First-principles data

Ba1 Ca1 S4 Si1 (P2₁/m, monoclinic)
functional: PET-MAD-S 1.6 (machine-learned potential)
heat of formation: -1.86 eV/atom

Lu2SnO (P4/nmm)
functional: r²SCAN+rVV10
heat of formation: -2.04 eV/atom

Sr2LaMn2FeO9 (P-3c1)
functional: r²SCAN+U
heat of formation: -2.67 eV/atom

Li4 Zn3 (R3̄m, rhombohedral), starting from the R3̄m structure
functional: WC
heat of formation: -0.13 eV/atom

B4 N3 P1 (Pm, monoclinic)
functional: DFT-PBEsol
heat of formation: -0.65 eV/atom

Cs2NpI6 (Fm-3m)
functional: MACE-MPA-0+D3(BJ) (machine-learned potential)
heat of formation: -1.46 eV/atom

PtNb8Se20 (C2/m)
functional: r²SCAN+rVV10
heat of formation: -0.89 eV/atom

Lu0.5Ho1.5Ge2O7 (P41212), random alloy
functional: DFT (r2SCAN)
heat of formation: -2.86 eV/atom

EuF2 (Fm-3m)
functional: LAK
heat of formation: -4.16 eV/atom
experimental value: formation enthalpy = -1188 kJ/mol

Al3 As3 Ga5 P5 (P3m1, trigonal)
functional: GAM
heat of formation: -0.17 eV/atom

Pd7 Sb2 Te2 Zn1 (I4/mmm, tetragonal)
functional: DFT (r2SCAN)
heat of formation: -0.36 eV/atom

Ag2 Co3 Pt1 Sc2 (Fmmm, orthorhombic)
functional: PET-OMat-S (machine-learned potential)
heat of formation: -0.19 eV/atom

Cl4 Cs1 Hg1 Tl1 (P2₁/m, monoclinic)
functional: r²SCAN+rVV10
heat of formation: -1.38 eV/atom

La1 Na1 Se4 Sr2 (P2/m, monoclinic)
functional: DFT (r2SCAN)
heat of formation: -2.18 eV/atom

As3 Fe2 P5 Si8 (P1, triclinic), 47% unlike-species pairs, P1 ordering
functional: PET-OMat-S (machine-learned potential)
heat of formation: -0.20 eV/atom

Al2 Ca5 O14 Si3 (C2/c, monoclinic)
functional: DFT (r2SCAN)
heat of formation: -3.26 eV/atom

Hg1 Pb1 Se3 Sn1 (P3m1, trigonal)
functional: DFT-PBEsol
heat of formation: -0.35 eV/atom

CuAs3O8 (C2/m)
functional: MACE-MPA-0 (machine-learned potential)
heat of formation: -1.14 eV/atom

TmHO (F-43m)
functional: DFT (r2SCAN)
heat of formation: -2.58 eV/atom

C₁₃H₁₀N₂O₃ (P1̄, triclinic)
functional: r²SCAN+rVV10
heat of formation: -0.12 eV/atom

Mn1 Ni1 Zr1 (Imma, orthorhombic)
functional: DFT (r2SCAN)
heat of formation: -0.32 eV/atom

Ge4 Ni1 Pd3 Sr2 (P4̄m2, tetragonal)
functional: DFT (r2SCAN)
heat of formation: -0.64 eV/atom

Mg2 Na1 P2 Rb1 (P4mm, tetragonal)
functional: DFT (LDA)
heat of formation: -0.65 eV/atom

SrGa₂O₄ (strontium gallate) (P2₁/m, monoclinic)
functional: r²SCANh
heat of formation: -2.42 eV/atom

Na2Mg(SO3)2·2H2O (P-1)
functional: r²SCAN+rVV10
heat of formation: -1.67 eV/atom

As5 Sc6 Te1 (C2/m, monoclinic)
functional: DFT (r2SCAN)
heat of formation: -1.57 eV/atom

Ir1 Ru1 Sc2 (P4/mmm, tetragonal)
functional: DFT (r2SCAN)
heat of formation: -0.88 eV/atom

Ac2 K1 O6 U1 (Pnnm, orthorhombic)
functional: r²SCAN+U
heat of formation: -3.42 eV/atom

Au1 Gd1 (Cmcm, orthorhombic)
functional: DFT (r2SCAN)
heat of formation: -0.88 eV/atom

Nb4 Ru1 Ti4 (Fmmm, orthorhombic)
functional: DFT (r2SCAN)
heat of formation: -0.14 eV/atom

Sb1 Sc2 (P4/nmm, tetragonal)
functional: r²SCAN+rVV10
heat of formation: -0.92 eV/atom

RbK5P2 (P3m1)
functional: r²SCAN+D3(BJ)-ATM
heat of formation: -0.36 eV/atom